Calculated properties

- Cu$_2$ZnSnTe$_2$Se$_2$ in C2: Boltzmann equation in r2SCAN+rVV10 (remark: without scattering by electrons) κ$_{ph}$ anisotropy ratio (max/min, 300 K, r2SCAN-BTE) 1.11, lattice thermal conductivity along the least conductive direction at 300 K (BTE, r2SCAN) 6.50 W/(m·K), r²SCAN+rVV10 κ$_l$,avg at T = 300 K 6.95 W/(m·K)
- WFeB(101) slab in Pnma: DFT-r2SCAN work function 4.53 eV